First-principles data

PrNiP [P6₃/mmc, No. 194] by r²SCAN → praseodymium 5d density of states at the Fermi energy per eV per praseodymium atom 1.02, nickel 3d density of states at the Fermi energy per eV per nickel atom 0.44, phosphorus 3p density of states at the Fermi energy per eV per phosphorus atom 0.23
Mn5Si3-type Zr5Si3 [P63/mcm], Si 2p3/2 core level by HSE → Fermi-level-referenced binding energy (BE) 98.47 eV
In₂CdF₄ [I4/mmm, No. 139], (001) biaxial strain, ε_∥ = +3.6%, ε_⊥ = 0 by r2SCAN+rVV10 → lowest optical-branch frequency at the BZ center (negative for an imaginary mode) 50.09 cm-1
MnSbSe2I [C2/m] by r2SCAN+rVV10 and HSE06 → wavenumber of the highest-lying longitudinal polar phonon 231 cm-1
TiS₂ (titanium disulfide) [R-3m, No. 166] by HSE06 + spin-orbit coupling → intrinsic Seebeck coefficient at room temperature 397 uV/K, intrinsic Seebeck coefficient at 600 K 199 uV/K, intrinsic Seebeck coefficient at 900 K 139 uV/K
brookite TiO2 [Pbca] by an optimally tuned hybrid (PBE-based) → calculated difference between the minimum direct gap and the fundamental gap with the optimally tuned hybrid functional 0.00 eV, optimally tuned short-range exact-exchange fraction 21.2 %, second central moment of the Wannier function used in the tuning procedure 1.10 Å²
CsBe4As3 [P4/mmm] by GGA-PBEsol → V/N 18.3 Å3/atom
LaYPt₂ [Amm2, No. 38] by r²SCAN → C44 24.9 GPa, C55 43.0 GPa, C66 36.9 GPa
YSc₂N₃ [P-3m1, No. 164], point defect Scᵢ, growth conditions most conducive to defect formation by r2SCAN with HSE06 band edges (remark: further charges may be stable) → charge-state +1 formation energy (E_F at the VB maximum) 3.96 eV, charge-state 0 formation energy (E_F at the VB maximum) 4.87 eV
ZnSnSb₁.₂₅As₀.₇₅ [I-42d, No. 122], random solid solution by HSE → band gap to the lowest conduction band at (0.5, 0.5, 0) on the Brillouin zone boundary 0.90 eV
Sb2AsS2 [C2/m], Se on S's site, site 4i at 0.2 0 0.74, in the growth that favours it most by r2SCAN+rVV10 with HSE06 band edges → formation energy (E_F = E_g/2) 0.00 eV
Fe₃Se [Cmcm, No. 63] by PBEsol+SOC → N(E) within ~0.2 eV of E_F 0.847 states/eV per atom, maximum atom-resolved spin moment 2.790 μ_B, maximum on-site orbital magnetic moment (absolute value) 0.076 μ_B
Mg₃Ti₃In₂ [Amm2, No. 38] by r²SCAN → plasma frequency 2.43 eV, root mean square (RMS) electron velocity on the Fermi surface 3.51 ×10⁵ m/s, interconnect figure of merit ρλ 32.5 ×10⁻¹⁶ Ω m², smallest intraband plasma frequency 2.03 eV, largest principal value of ω_p 2.71 eV, best-axis ρλ 28.5 ×10⁻¹⁶ Ω m²
Zn8SSe7 [P1], Al substituting for Zn (site 3 of 6), 1 in 24 by GGA-PBEsol → calculated widest DOS gap near the Fermi level E_F 1.345 eV, calculated energy gap between occupied and unoccupied states 0.000 eV
Cu₆Sn₅(001)/PrMg(100) stack by r2SCAN+rVV10 → work of separation per unit area 2.51 J/m2, minimum interfacial distance 2.65 Å, work function difference (Cu₆Sn₅ minus PrMg) 1.92 eV
Cu₂SbF₈ [C2/m, No. 12], 121Sb Mössbauer spectrum by r²SCAN → Sb IS vs. InSb 9.23 mm/s, Sb Mössbauer quadrupole coupling constant e²qQ -3.92 mm/s, electric field gradient (EFG) V_zz at antimony nuclei 8.94 ×10²¹ V/m², (V_xx − V_yy)/V_zz at the Sb site 0.30
NiCuZnGa [P4mm, No. 99] by r²SCAN → Re(ε) at 633 nm -5.1, imaginary part of the dielectric constant at a wavelength of 633 nm 8.6
Ge3Si5 [R3m], +0.8% uniaxial strain along [0001] by GGA-PBEsol → lowest optical-branch frequency at the BZ center (negative for an imaginary mode) 58.80 cm-1
wurtzite GaN [P63mc], As on N's site next to interstitial F by r²SCAN (remark: As_N–F_i can rearrange into a lower defect) → metastable trap level E_t − E_v (0/−1) 0.92 eV
RbK2In3Br6 [C2/m] by HSE → calculated bandgap 3.36 eV
Mg₂FeRh₄Sn [P4/mmm, No. 123] by r²SCAN → distance between the nearest iron and rhodium atoms 2.64 Å, distance between the nearest magnesium and rhodium atoms 2.64 Å, distance between the nearest rhodium and tin atoms 2.70 Å
In₂Se₃ (indium(III) selenide) [R3m, No. 160] by r2SCAN+rVV10 → density ρ 5.68 g cm⁻³, formation energy ΔE_cp relative to the most competing phases -27 meV per atom, atomisation energy per atom 3.36 eV atom⁻¹ [measured: In2Se3 (phase not stated): density 5.7 g/cm³, cohesive energy 3.05 eV per atom (heats of formation)]
Sr₂Cu₂CoO₂S₂ [I4/mmm, No. 139] by r²SCAN → distance between the nearest cobalt and oxygen atoms 1.97 Å, distance between the nearest copper and sulfur atoms 2.41 Å, distance between the nearest strontium and oxygen atoms 2.59 Å
MgAtBr [C2/m] by r2SCAN+rVV10 → distance between the nearest magnesium and bromine atoms 2.67 Å, distance between the nearest magnesium and astatine atoms 2.99 Å
inverse Heusler Fe₂NiGa, (100) surface plane, top layer FeGa, then FeNi by r²SCAN → electron work function 4.04 eV
Sc₄ZrIn₂ [P-1, No. 2] by r²SCAN → distance between the nearest scandium and indium atoms 2.97 Å, distance between the nearest zirconium and indium atoms 3.03 Å
CuMgS₂ [R3m, No. 160] by r²SCAN → V/N 19.9 Å3/atom
RbKIrF₆ [P312, No. 149] by r²SCAN → n-type DOS effective mass 27 m_0, electron effective density of states (Nc) at room temperature 3.4e+21 cm^-3, energy distance to the next-lowest conduction band with the same spin orientation 2.67 eV, m*_DOS,h 38 m_0, N_V (300 K) 5.9e+21 cm^-3, valence-band separation E_v1 − E_v2 within the VBM spin channel 0.00 eV
Cr₂NiPt₉ [P4/mmm, No. 123] by r2SCAN + spin-orbit coupling → MCA constant 0.77 MJ/m³, MAE 0.28 meV per magnetic atom
Hf₃TaFe₄ [P4/mmm, No. 123] by r²SCAN → bulk modulus B 171 GPa
NaLi₃Pb₂O₆ [C2/m, No. 12] by r2SCAN shifted to the HSE06 gap → direct absorption onset at α = 1 μm⁻¹ 3.22 eV, calculated absorption onset relative to the band gap 0.36 eV, direct absorption onset at α = 10 μm⁻¹ 3.69 eV, direct absorption coefficient at 589 nm 0.00 per μm, theoretical maximum power conversion efficiency of a 0.5 μm thick solar cell from direct absorption 2.9 %
ordered Sn₀.₂₅Ge₀.₇₅S [Pm, No. 6] by HSE06 + spin-orbit coupling → undoped Seebeck coefficient α at 900 K (scattering rate ∝ DOS) -553 uV/K